compound	symmetry	functional	result
ZnSc2HfO6	R-3	MACE-MPA-0 (machine-learned potential)	volume of the conventional unit cell (hexagonal axes) 378.2 Å³; number of atoms in the cell 30; volume per atom 12.61 Å³
Sr3TaNbO8	R3m	HSE06	unit cell volume (hexagonal axes, Z = 3) 618.5 Å³; volume per atom 15.86 Å³
SrTcO3	C2/m	PBEsol	volume of the conventional unit cell (20 atoms) 295.2 Å³; volume per atom 14.76 Å³
NiAs-type scandium monotelluride	-	AM05	unit cell volume (4 atoms) 98.53 Å³
zinc-blende aluminum arsenide	F-43m	PBE+rVV10L	cell volume 186.8 Å³; number of atoms in the cell 8; volume per atom 23.35 Å³
RuAl2	P-3m1	PET-OMat-S (machine-learned potential)	volume of the conventional unit cell 45.20 Å³; number of formula units Z 1; volume per atom 15.07 Å³
Sc3Ti5Nb8	Pm-3m	r2SCAN	cell volume 296.6 Å³; number of formula units Z 1
Pb3Sn2S3Se2	I4mm	PET-MAD-S 1.6 (machine-learned potential)	cell volume (Z = 2) 545.6 Å³
defect chalcopyrite mercury gallium selenide	-	revPBE+D3	conventional cell volume 350.1 Å³; number of formula units Z 2; volume per atom 25.01 Å³
In3P2As	Imm2	r2SCAN	cell volume V (Z = 2) 319.2 Å³; volume per atom 26.60 Å³
MnFePd3Ni3	Pmm2	PET-OMat-S (machine-learned potential)	unit cell volume (8 atoms) 104.7 Å³; volume per atom 13.08 Å³
Mg6AgGa2	P-62m	SevenNet-l3i5 (machine-learned potential)	volume of the unit cell (Z = 1) 182.2 Å³
Rb5KSOTe	P4mm	PBEsol	unit cell volume (9 atoms) 392.9 Å³
Co2ZnGa	P4/mmm	r2SCAN	unit cell volume (4 atoms) 47.04 Å³; volume per atom 11.76 Å³
vanadium digermanide	Fddd	PBEsol	unit cell volume (48 atoms) 738.4 Å³; volume per atom 15.38 Å³
hexagonal close-packed palladium	-	PET-OMat-S (machine-learned potential)	unit cell volume (2 atoms) 30.77 Å³; volume per atom 15.38 Å³
Hf2SnP	P63/mmc	r²SCAN+rVV10	unit-cell volume (8 atoms) 162.2 Å³; volume per atom 20.28 Å³
In2STe2	Cm	r²SCAN-L	volume of the conventional unit cell 339.3 Å³; number of atoms in the cell 10; volume per atom 33.93 Å³
NaZn4As3	R-3m	HSE06	unit cell volume (hexagonal axes) 493.8 Å³; number of atoms in the cell 24
K2Cu2TiTe4	C222	r²SCAN+rVV10	volume of the conventional unit cell (Z = 2) 516.8 Å³
WAlO4	C2/m	r2SCAN	cell volume V (24 atoms) 237.5 Å³; volume per atom 9.896 Å³
Ca2CoBiO6	C2/m	PET-OMat-S (machine-learned potential)	unit-cell volume (20 atoms) 255.0 Å³; volume per atom 12.75 Å³
GaInBi2	Ama2	PET-OMAD-S (machine-learned potential)	volume of the conventional unit cell 1111 Å³; number of formula units Z 8
α-quartz GeO2	P3221	rigid-ion Morse (force field)	cell volume V (9 atoms) 149.6 Å³
Nb2WMo	Cmm2	r2SCAN	unit cell volume 134.1 Å³; number of formula units Z 2; volume per atom 16.76 Å³
NaLi3O2	P-4m2	PBEsol	cell volume V 58.16 Å³; number of formula units Z 1
cerium orthovanadate	I41/amd	PET-OMat-S (machine-learned potential)	unit cell volume (24 atoms) 358.6 Å³
FeC3	Immm	r2SCAN	volume of the conventional unit cell (32 atoms) 297.9 Å³
La2AgSi	Pmmm	r²SCAN+SOC	cell volume (Z = 1) 106.0 Å³
K15In7Ir8O30	P-1	r2SCAN	conventional cell volume (60 atoms) 816.6 Å³
Hf5TiC4N2	C2/m	PBEsol	cell volume V 278.5 Å³; number of atoms in the cell 24; volume per atom 11.61 Å³
Hg(HF)2(AsF6)2	P-1	r²SCAN+rVV10	unit cell volume (19 atoms) 237.7 Å³